## W3Ti [P2/m, monoclinic]
rMS-RPBEl results
conventional cell volume: 63.18 Å³
number of formula units Z: 1
volume per atom: 15.79 Å³

## Ru3Ti3GeSi2 [P-62m, hexagonal]
DFT-r2SCAN results
conventional cell volume: 130.7 Å³
number of atoms in the cell: 9